Simulation summary

We ran r²SCAN on CoRh6Au in P4/mmm (remark: not the ground state) and found that its net magnetic moment is 0.00 μB per formula unit. When DyMnO3 in P63cm is calculated with r2SCAN+U (remark: 4f moments left out; the magnetic order is undecided), the magnetic moment per formula unit is 1.33 μB. We ran HSE06+D3 on AlSiS3 in P-1 and found that its total magnetic moment is 0.00 μB per formula unit. We ran r²SCAN on Cs2Au2Cd in Immm and found that its total spin moment is 0.00 μB per formula unit. We ran PBE on PtCo2Ni in P3m1 (remark: another spin order may be lower) and found that its magnetic moment is 4.44 μB/formula unit. When TiW3Co8 in P-4m2 is calculated with r²SCAN (remark: another spin order may be lower), the net moment per formula unit is 14.73 μB. We ran r2SCAN+U on Mn3AuO6 in P2/m and found that its total moment μ_tot is 10.01 μB per formula unit. When YTiZn4 in F-43m is calculated with r²SCAN, the magnetic moment is 2.65 μB per formula unit. We ran r2SCAN+rVV10 on Ba2FeSbSe5 in Pnma and found that its total magnetic moment per formula unit is 0.00 Bohr magnetons. We ran r²SCAN on BaYFe2O5 in P4/mmm (remark: not the ground state) and found that its magnetic moment is 8.80 μB/formula unit. When MnV5Co8Ga2 in Amm2 is calculated with PBEsol (remark: doubtful: it relaxed to a cell whose proportions differ from the given one's by over 8%; another spin order may be lower), the net magnetic moment is 13.45 μB per formula unit. We ran r2SCAN+rVV10 on TlErZnS3 in R3m (remark: 4f moments left out) and found that its total spin moment per formula unit is 0.00 μB. When FeMoO4 in P-1 is calculated with r2SCAN+U, the total magnetic moment per formula unit is 0.00 Bohr magnetons. We ran r²SCAN on Cs3Ge13Si4 in Fd-3m and found that its magnetic moment is 0.00 μB per formula unit. When cubic Mn3Ga in Fm-3m is calculated with r²SCAN, the net magnetic moment is 3.80 μB per formula unit. We ran PBEsol on Fe8Co4Si3Ge in P-43m (remark: another spin order may be lower) and found that its net magnetic moment is 19.53 μB per formula unit. When ErCu2Si2 in I4/mmm is calculated with r²SCAN (remark: 4f moments left out), the net magnetic moment is 0.00 μB per formula unit. We ran PBE on TbPdZn in P-62m (remark: 4f moments left out) and found that its total magnetic moment per formula unit is 0.00 μB. We ran r²SCAN on KIr2Ge2 in P4/mmm and found that its magnetic moment is 0.00 μB/formula unit. We ran r²SCAN on FePd3Cu in Cmcm and found that its magnetic moment is 4.16 μB/formula unit. We ran r2SCANh on Cu9Al27BiAs17Se18 in Pmm2 and found that its net magnetic moment is 0.00 μB per formula unit. When Gd3Pt2AuIn3 in P-62m is calculated with PBEsol (remark: another spin order may be lower), the total moment μ_tot is 21.27 μB per formula unit. We ran r²SCAN on LiZr3N4 in I4/mmm and found that its total spin moment is 0.00 μB per formula unit. When Lu2MgHfO6 in R-3 is calculated with r²SCAN, the magnetic moment is 0.00 μB per formula unit.